Computed values

| formula | symmetry | system | method | remark | result |
|---|---|---|---|---|---|
| a-S-As-Se (9 at.% As and 6 at.% Se, balance S) | - | - | r2SCAN+rVV10 | a learned potential made the glass | density 2.349 g/cm³; Young's modulus 10.286 GPa; mean coordination 2.080; mean bond length 2.131 Å; formation energy 0.064 eV/atom |
| cubic BN(110) on Cu(110) | - | - | r2SCAN+rVV10 | this method missed its lab check | static permittivity of the film along the normal 7.14 |
| Cu2SiTe3 | Fdd2, no. 43 | - | r2SCAN | - | computed band gap 0.31 eV |
| BaCuSO | Pmmm, no. 47 | -0.75% uniaxial strain parallel to [001] | HSE03+SOC | - | computed band gap 0.00 eV |
| GaN | - | Co diffusing interstitially, wurtzite, +2 charge state, unpaired electrons: 3 | RPA+ on HSE06's orbitals | this method missed its lab check | migration barrier (within the (0 0 1) plane) 1.38 eV |
| Rb2CdP2Se6 | P21/c, no. 14 | - | r2SCAN+rVV10 | - | bulk over shear modulus 2.10; longitudinal sound speed 2.81 km/s; transverse sound speed 1.52 km/s; mean sound speed 1.69 km/s; Debye temperature 164 K; minimum lattice thermal conductivity 0.34 W/(m K) |
| Mn2ZrTaO8 | Cmmm, no. 65 | - | HSE06 | - | computed band gap 0.00 eV |
| IrPdB | Fdd2 | - | r2SCAN | - | quadrupole coupling size (B) 0.821 MHz; highest NQR line (B) 0.474 MHz |
| CdRh2O4 | Fd-3m | - | r2SCAN | - | mean longitudinal polar phonon 53 meV |
| BaNiZn | Pnma, no. 62 | - | r2SCAN | - | interband ε2 (3 eV) 7.7; interband ε2 (5 eV) 3.6 |
| KSe8 | I-4m2, no. 119 | - | LDA | - | density of states within about 0.4 eV of the Fermi level 0.395 states/eV per atom; highest zone-centre vibration of the computed cell 288.5 cm⁻¹ |
| Rb2K2AgAuP2 | Pm | - | revM11 | - | computed smallest direct gap 5.928 eV |
| cubic Y2O3 | Ia-3, no. 206 | electron transport | HSE06 with spin–orbit coupling | - | highest power factor over relaxation time (300 K) 2.9 ×10¹⁰ W/(m K² s); highest power factor over relaxation time (600 K) 7.9 ×10¹⁰ W/(m K² s); highest power factor over relaxation time (900 K) 14 ×10¹⁰ W/(m K² s) |
| Cu2P7 | C2/m, no. 12 | C_P, on the 8j site with fractional coordinates 0.12, 0.34, 0.17 | r2SCAN with HSE06 band edges | - | transition level above valence band (0/-1) 0.04 eV; transition level below conduction band (0/-1) 1.24 eV |
| Fe3Ni4Zn | Pmmm, no. 47 | - | r2SCAN | - | unscreened plasma energy of free electrons 5.69 eV; least unscreened plasma energy over polarisations 5.11 eV; lowest plasmon 11.77 eV; plasmonic quality −ε1/ε2 at 633 nm 0.25; sunlight absorbed by an opaque piece 34 %; daylight through a 10 nm film 20 % |
| Sc3ZnAl7Ge(021) surface | P-1, no. 2 | - | r2SCAN | - | work function 4.27 eV |